Simulation summary

rev-vdW-DF2 run on NiSBr (Pmmn, orthorhombic) finished: unit cell volume (Z = 2) = 119.7 Å³, volume per atom = 19.95 Å³
r²SCAN+U run on Pr2NiO4 (P42/ncm) finished: unit cell volume (Z = 4) = 374.9 Å³